Computed values

compound & symmetry & system & functional & remark & result \\
\hline
tetragonal BaTiO$_{3}$(100) with a CaAgP(10$\bar{1}$0) overlayer & - & - & r2SCAN+rVV10 with HSE06 band edges & - & valence offset (film less substrate) 3.40 eV; conduction offset (film less substrate) 0.257 eV \\
monoclinic Hg$_{2}$ZnSe$_{3}$ & Cc, monoclinic & - & r2SCAN + spin-orbit coupling & The undoped crystal's own electrons and holes change the coefficient by 10 μV/K or more up to 10¹⁹ per cm³ at 300 K, up to 10²⁰ at 600 K and up to 10²⁰ at 900 K, and the second set's often at heavier doping and lower temperature too. Those values, of which some even have their sign reversed, hang on the gap, and on giving electrons and holes the same relaxation time. r2SCAN usually makes a gap too narrow. HSE06 gives these bands a gap of 0.47 eV & undoped Seebeck coefficient (third, 300 K) -76 μV/K; undoped Seebeck coefficient (third, 600 K) -73 μV/K; undoped Seebeck coefficient (third, 900 K) -69 μV/K \\
CdSe/Zn$_{0.625}$Cd$_{0.375}$Se$_{0.5625}$Te$_{0.4375}$, (001) orientation, at the in-plane lattice constant of GaSb & - & - & HSE06 + spin-orbit coupling & - & electron barrier from the first layer into the second 0.557 eV; hole barrier from the first layer into the second -0.465 eV; computed first layer's gap 1.388 eV; computed second layer's gap 1.480 eV \\
hexagonal Si$_{2}$Sb$_{3}$ & P$\bar{6}$m2, hexagonal & - & r2SCAN+rVV10 & - & energy of formation 0.33 eV/atom \\
chalcopyrite MgSnAs$_{2}$ & - & - & r2SCAN+rVV10 & - & energy above hull 0.0 meV/atom; cohesive energy 3.25 eV/atom; density 4.44 g/cm³; formation energy with spin-orbit coupling -0.400 eV/atom \\
trigonal Cr$_{2}$Se$_{3}$S & P3m1, trigonal & - & HSE & - & electronic permittivity 27.5; refractive index 5.24; birefringence 3.408; reflectance below the gap 0.462; electronic polarisability 25.1 Å³ per formula unit \\
InAlAs$_{2}$(110) covered by Yb & - & - & r2SCAN with HSE06 band edges & this method failed a lab check: a barrier's change between two contacts on one III–V crystal; this method failed a lab check: a barrier's change between two nitrides or other such compounds on Si or Ge & hole barrier 1.24 eV \\
orthorhombic CrFeP$_{2}$ & Pmc2$_{1}$, orthorhombic & - & r²SCAN & - & resistivity times mean free path along worst axis 455 ×10⁻¹⁶ Ω m² \\
tetragonal Cs$_{2}$IrClBr$_{5}$ & I4mm, tetragonal & Fe substituting for Ir, 1 of 4 replaced & r2SCAN+rVV10 & - & substitution energy -0.85 eV \\
tetragonal Hf$_{4}$NiGe & I422, tetragonal & - & GGA-PBEsol & doubtful & resistivity from phonons at 300 K (in the basal plane) 150.2 μΩ cm; resistivity from phonons at 300 K (along c) 72.57 μΩ cm; electron-phonon coupling constant λ 0.994; electrons' mean free path at 300 K 1.449 nm \\
MnCrTi(PO4)3 & R3c & - & r2SCAN+U & - & electron mass (in the ab plane) 32 m_e; electron mass (along c) 27 m_e \\
monoclinic Ge$_{3}$F$_{8}$ & P2$_{1}$/c, monoclinic & S substituting for Ge & the study of a defect in HSE06 (with r2SCAN+rVV10's lattice and size correction) & - & defect's donor level by HSE06, below the conduction-band bottom 3.77 eV; defect's acceptor level by HSE06, above the valence-band top 2.16 eV; defect's deepest level by HSE06, from the nearer band edge 2.24 eV \\